Calculated properties

| Compound | Space group | System | Theory | Remark | Result |
|---|---|---|---|---|---|
| orthorhombic Hf-Ta-Ni compound Hf₃TaNi₂ | Fmm2, #42 | - | r²SCAN | - | enthalpy of formation -0.29 eV/atom |
| rhombohedral Cd₄N₂BrI | R3̄m, #166 | - | r2SCAN+SOC | - | enthalpy of formation 0.01 eV/atom |
| rhombohedral Mo₁₅Sn₂Se₁₉ (molybdenum tin selenide) | R3̄c, #167 | - | r²SCAN | - | a-axis length 9.759 angstrom; c-axis lattice parameter 58.58 angstrom; crystallographic density Dx 6.551 g/cm³; mean NN distance 2.574 angstrom; minimum distance from Se to its nearest neighbors 2.535 angstrom; maximum distance from Se to its first-shell neighbors 2.763 angstrom |
| cubic Ho-Mn compound HoMn₂ | Fd3̄m, #227 | - | r²SCAN | - | Mn–Mn nearest-neighbor distance 2.75 angstrom; NN Ho–Mn separation 3.23 angstrom |
| hexagonal Te₂Se | P6₃mc, #186 | - | r2SCAN+rVV10 | - | average on-site force constant of Te 81 N/m; average on-site force constant of Se 55 N/m |
| tetragonal Ba-Ca-Al compound BaCa₂Al | P4mm, #99 | - | r²SCAN | - | single-crystal elastic constant C11 32.1 GPa; single-crystal elastic constant C12 12.8 GPa; single-crystal elastic constant C13 16.5 GPa; single-crystal elastic constant C33 23.8 GPa; single-crystal elastic constant C44 16.5 GPa; single-crystal elastic constant C66 19.6 GPa |
| orthorhombic Sc-Zr-In compound Sc₂Zr₃In₃ | Pmmm, #47 | - | r²SCAN | - | calculated energy gap 0.00 eV |
| monoclinic CrTiO₄ (chromium titanium oxide) | P2₁/c, #14 | - | r2SCAN+U | - | magnetic moment 0.33 μ_B/atom |
| monoclinic BiGaTe (bismuth gallium telluride) | Pm, #6 | absolute temperature 300 K | r2SCAN+rVV10 | - | median free path ℓ of the phonons that carry heat 30 nm; median vg of heat-carrying phonons 1.2 km/s; median relaxation time τ of the heat carriers 28 ps |
| trigonal K₃Ti₂TaO₈ (potassium titanium tantalum oxide) | P3̄m1, #164 | - | r²SCAN | - | mean atomic volume 15.5 Å³/atom |
| CsK2Sb | Fm-3m | Fe on K's site | HSE | further charges may be stable | (+1/-1) level relative to the valence band maximum 1.04 eV; (+1/-1) level's depth below the conduction band minimum 0.73 eV |
| orthorhombic RuOF₃ | P2₁2₁2₁, #19 | - | r²SCAN | - | splitting between the top valence band and the next same-spin band 0.00 eV |